Sn₆Si₃Ge (Cm)
functional: DFT (r2SCAN)
average distance from Si to its 4 nearest neighbors: 2.522 Å
average distance from Ge to its 4 nearest neighbors: 2.599 Å